Simulation summary

LaCo<sub>2</sub>BP (space group #107)
functional: r2SCAN
average interband dielectric loss factor ε″ over the 800–2500 nm band: 30

Au<sub>2</sub>PdAl (space group #63)
functional: r2SCAN
average interband dielectric loss factor ε″ over the 800–2500 nm band: 37

MgPt9Ga2 (space group P4/mmm)
functional: r2SCAN
average interband dielectric loss factor ε″ over the 800–2500 nm band: 35

La3Ir8Sn (space group R3m)
functional: r2SCAN
average interband dielectric loss factor ε″ over the 800–2500 nm band: 59

NdPdSb (space group #194)
functional: r2SCAN
average interband dielectric loss factor ε″ over the 800–2500 nm band: 15

YRh<sub>6</sub>Ga<sub>5</sub> (space group #65)
functional: r2SCAN
average interband dielectric loss factor ε″ over the 800–2500 nm band: 24